GGA-PBE predicts that tetragonal GeSiO4 [P-421m] has a unit cell volume (12 atoms) of 106.0 Å³.
r²SCAN predicts that orthorhombic MnCoNaRbSe3 [P212121] has a cell volume V (28 atoms) of 732.2 Å³.
r²SCAN predicts that orthorhombic Ga2ScN3 [Pmn21] has a unit cell volume of 555.4 Å³ and a number of atoms in the cell of 48.
HSE06+D3 predicts that orthorhombic indium oxide chloride (InOCl) [Pmmn] has a cell volume V (Z = 2) of 113.9 Å³.
r²SCAN predicts that tetragonal Nb4RuLaBa2O15 [P4/mbm] has a volume of the conventional unit cell of 626.1 Å³, a number of formula units Z of 2 and a volume per atom of 13.61 Å³.
PBE+U predicts that monoclinic V2MnCsO7 [P2/c] has a unit cell volume (Z = 2) of 313.5 Å³.
r2SCAN0 predicts that alamosite (lead(II) metasilicate) has a unit cell volume (Z = 12) of 889.2 Å³.
r²SCAN gives SiGe [P3m1] a volume of the unit cell of 213.0 Å³ and a number of atoms in the cell of 10.
r2SCAN+rVV10 predicts that cubic NbPaK2O6 [Fm-3m] has a volume of the conventional unit cell of 578.8 Å³ and a number of atoms in the cell of 40.
HSE predicts that ZrNb3C2P2 [P3m1] has a volume of the unit cell (8 atoms) of 110.8 Å³ and a volume per atom of 13.85 Å³.
r2SCANh gives Zn2ScSbO6 [R3] a volume of the unit cell (hexagonal axes) of 329.7 Å³ and a number of formula units Z of 3.
optPBE-vdW predicts that tetragonal CuAg2SiSe4 [I-42m] has a unit cell volume of 391.2 Å³ and a number of atoms in the cell of 16.
PET-MAD-S 1.6 (machine-learned potential) predicts that monoclinic Si2GeC3 [Cm] has a conventional cell volume (Z = 8) of 521.8 Å³.
SevenNet-0+D3(BJ) (machine-learned potential) predicts that 4H-stannic sulfide has a volume of the unit cell of 136.0 Å³ and a number of atoms in the cell of 6.
EAM (force field) predicts that monoclinic PdAgCo5 [P21/m] has a unit-cell volume of 178.2 Å³ and a number of formula units Z of 2.
GGA-PBE gives monoclinic Ga2BaSi2O8 [C2/c] a unit cell volume of 1587 Å³ and a number of formula units Z of 8.